Computed values

r²SCAN predicts that Ti9Mo3Al4 (space group Pmm2, no. 25) has a bulk modulus of 138 GPa.
r²SCAN gives SrYIrO6 (space group P-31c, no. 163) a μ_Ir of 0.78 μB and a μ_O of 0.12 μB.
r²SCAN+U+rVV10 gives Na2CuHgCl6 (space group P1, no. 1) a 3d-projected electron count per Cu site in the occupied bands of 9.3, a barycentre of the filled part of the Cu 3d band referenced to the valence band edge E_v of -3.29 eV, a 5d-projected electron count per Hg site in the occupied bands of 9.9, a barycentre of the filled part of the Hg 5d band referenced to the valence band edge E_v of -5.54 eV, a 3p-projected electron count per Cl site in the occupied bands of 5.6 and a barycentre of the filled part of the Cl 3p band referenced to the valence band edge E_v of -1.76 eV.
r²SCAN with HSE06 band edges predicts that a substitutional O impurity at the F site in cesium tetrafluoroantimonate (CsSbF4) (space group Pbam, no. 55) (4h site at (0.16, 0.1, 0.5), under the most favorable growth conditions for the defect) has an energy of formation for net charge +1 with the electron chemical potential at the VBM of -0.25 eV and an energy of formation for net charge -1 with the electron chemical potential at the VBM of 3.83 eV.
r²SCAN+rVV10 gives germanium(II) fluoride (GeF2) (space group Pnma, no. 62) a d_NN(Ge–F) of 1.82 Å.
r²SCAN gives rock-salt scandium monoarsenide (space group Fm-3m, no. 225) a real part of the dielectric function at 633 nm of 8.6 and an imaginary part of the dielectric constant at a wavelength of 633 nm of 14.
r²SCAN gives Pd2PtCu2Au2 (space group C2/m, no. 12) an imaginary part of the interband dielectric function at 0.5 eV of 104, an imaginary part of the interband dielectric function at 0.75 eV of 57, an imaginary part of the interband dielectric function at 1 eV of 54, an imaginary part of the interband dielectric function at 1.25 eV of 42, an imaginary part of the interband dielectric function at 1.5 eV of 29 and an imaginary part of the interband dielectric function at 2 eV of 18.
r²SCAN with spin–orbit coupling gives hole transport in AgIn2SbTe2 (space group Cmc21, no. 36) (remark: The undoped crystal's own electrons and holes change the coefficient by 10 μV/K or more up to 10¹⁸ per cm³ at 300 K, up to 10¹⁹ at 600 K and up to 10²⁰ at 900 K, and the second set's often at heavier doping and lower temperature too. Those values, of which some even have their sign reversed, hang on the gap, and on giving electrons and holes the same relaxation time. r2SCAN usually makes a gap too narrow. HSE06 gives these bands a gap of 0.35 eV) a Seebeck coefficient at 300 K and a carrier concentration of 1e+18 cm⁻³ of 384 μV K⁻¹, a Seebeck coefficient at 300 K and a carrier concentration of 1e+19 cm⁻³ of 244 μV K⁻¹, a Seebeck coefficient at 300 K and a carrier concentration of 1e+20 cm⁻³ of 108 μV K⁻¹ and a Seebeck coefficient at 300 K and a carrier concentration of 1e+21 cm⁻³ of 24 μV K⁻¹.
MACE-MPA-0 (machine-learned potential) predicts that Zr3SiSe (space group Cmcm, no. 63) (+0.8% isotropic strain within the (001) plane) has a lowest zone-center optical phonon frequency (negative if imaginary) of 61.09 1/cm.
BEEF-vdW gives cubic barium metastannate (space group Pm-3m, no. 221) a C33 of 244 GPa, a C44 of 92.0 GPa and a C66 of 92.0 GPa.
r²SCAN predicts that Zr5Sb3O (space group P63/mcm, no. 193) has a V_zz(Sb) of 14.5 ×10²¹ V/m², an asymmetry parameter η of the Sb EFG tensor of 0.99, a magnitude of C_Q(Sb) of 190 MHz, a frequency of the uppermost Sb NQR line of 50.4 MHz, a V_zz(O) of 0.21 ×10²¹ V/m² and an asymmetry parameter η of the O EFG tensor of 0.00.
r²SCAN gives Nb5Si2As (space group I4/mcm, no. 140) a V_zz(Si) of 2.16 ×10²¹ V/m², an asymmetry parameter η of the Si EFG tensor of 0.49, a V_zz(As) of 5.87 ×10²¹ V/m², an asymmetry parameter η of the As EFG tensor of 0.00, a magnitude of C_Q(As) of 44.1 MHz and a frequency of the uppermost As NQR line of 22.1 MHz.
HSE gives a Cd-on-S antisite defect in ordered Mg0.8Cd0.2S (space group I-4m2, no. 119) (4f site at (0, 0.5, 0.05)) a transition level ε(0/-) measured from the VBM of 3.66 eV and a transition level ε(0/-) measured down from the CBM of 0.08 eV.
r²SCAN+rVV10 gives RbAuPSe2S (space group C2/m, no. 12) a b-axis hole effective mass of 0.44 m₀, a hole effective mass along a direction 2° from [10−1] of 1.6 m₀ and a hole effective mass along a direction 23° from [101] of 2.0 m₀.
r²SCAN+rVV10 with HSE06 band edges gives an As vacancy defect in ordered InAs0.25P0.75 (space group P-43m, no. 215) (Δμ at the growth limit of lowest defect ΔH_f) (remark: further charges may be stable) a defect formation energy at mid-gap of 2.07 eV.
r²SCAN predicts that BSi2As (space group I-42d, no. 122) (remark: without LO-TO splitting) has a highest Γ-point phonon frequency of 754 1/cm.
r²SCAN gives Gd2Pt3InGa4 (space group Cmc21, no. 36) a Fermi-level density of states g(E_F) in the presence of SOC of 0.42 per eV per atom.
HSE gives CrRuP (space group Pnma) (at 2.5 GPa) a strong optical absorption onset E_onset at 10 μm⁻¹ of 1.212 eV, an optical reflectance for 589 nm light of 54.20 %, a refractive index at a wavelength of 589 nm of 4.947, an imaginary refractive index (589 nm) of 2.799, a refractive index at a wavelength of 193 nm of 1.961 and an imaginary refractive index (193 nm) of 1.998.
r²SCAN+rVV10 gives the 121Sb Mössbauer effect in BaPtBiSb (space group Cmcm, no. 63) a Sb isomer shift δ (vs. InSb) of -0.02 mm/s, a nuclear quadrupole coupling constant of antimony of 6.73 mm/s, a V_zz(Sb) of -15.4 ×10²¹ V/m² and an asymmetry parameter η of the Sb EFG tensor of 0.26.
r²SCAN predicts that PbMg3(CO3)4 (space group R32, no. 155) has an energy spacing of the two uppermost valence bands of 0.29 eV.
r²SCAN predicts that PtAlTaO6 (space group P42nm, no. 102) has a bulk modulus of 248 GPa.
MACE-MPA-0 (machine-learned potential) predicts that Ba2PdCu (space group Amm2, no. 38) has a lowest zone-center optical phonon frequency (negative if imaginary) of 61.31 1/cm.
r²SCAN predicts that SrCuVO4(OH) (space group P212121, no. 19) has a hole effective mass along the c axis of 3.4 m₀ and a b-axis hole effective mass of 5.5 m₀.
SCAN+rVV10 gives a substitutional Cl impurity at the Br site in YHBrI (space group P63mc, no. 186) (1 out of 8) a computed largest energy gap near the Fermi level of 3.519 eV and a computed HOMO-LUMO energy gap ΔE_HL of 3.519 eV.
r²SCAN predicts that ordered Y3AsTe0.5S1.5 (space group C2/m, no. 12) has a C11 of 192 GPa, a C12 of 29.5 GPa, a C13 of 33.8 GPa, a C22 of 150 GPa, a C23 of 72.3 GPa and a C33 of 146 GPa.
r²SCAN+rVV10 predicts that bilayer GaTe (remark: this method failed a lab check: work of separation) has an energy per unit area required to separate the layers of 0.228 J/m^2.
HSE06 with spin–orbit coupling gives Cu2CdGeTe2Se2 (space group C2) a ratio of electrical conductivity to relaxation time along the highest-conductivity axis at 600 K without doping of 0.0033 ×10¹⁸ per Ω m s, a ratio of electrical conductivity to relaxation time along the highest-conductivity axis at 900 K without doping of 0.061 ×10¹⁸ per Ω m s, a σ/τ (no doping, second principal direction, T = 600 K) of 0.0031 ×10¹⁸ per Ω m s, a σ/τ (no doping, second principal direction, T = 900 K) of 0.059 ×10¹⁸ per Ω m s, an electrical conductivity divided by relaxation time (undoped, third-best conducting axis, 600 K) of 0.0030 ×10¹⁸ per Ω m s and an electrical conductivity divided by relaxation time (undoped, third-best conducting axis, 900 K) of 0.057 ×10¹⁸ per Ω m s.
HSE gives the Ba2MgUO6 (110) surface (space group Fm-3m, no. 225) (top layer half a layer of O, then Ba2MgUO2, from the bulk band edges) a surface EA of 3.07 eV.
MACE-MPA-0 (machine-learned potential) predicts that Pt2Co3 (space group R-3m) has a C44 of 93.53 GPa, a ν_H of 0.296, an isotropic aggregate V_P of 5.093 km/s, a polycrystalline shear wave velocity of 2.740 km/s and an elastic Debye temperature θ_D of 384.8 K.
PET-OMat-S (machine-learned potential) predicts that AgCu2SbTe4 (space group I-42m, no. 121) (external pressure of 2 GPa) has a lowest zone-center optical phonon frequency (negative if imaginary) of 30.64 1/cm.
r²SCAN predicts that Cu2ZnZrSe4 (space group I-42m, no. 121) (sheared by +3% between the [001] and [100] axes) (remark: doubtful) has a mean high-frequency relative permittivity of 8.973 and an isotropically averaged refractive index n(λ → ∞) of 2.995.
r²SCAN gives Ba5Ti2N6 (space group P-1) (at 600 K) a median mean free path of heat-carrying phonons of 5.8 nm, a v_median of heat-carrying phonons of 2.0 km/s and a median τ of heat-carrying phonons of 2.6 ps.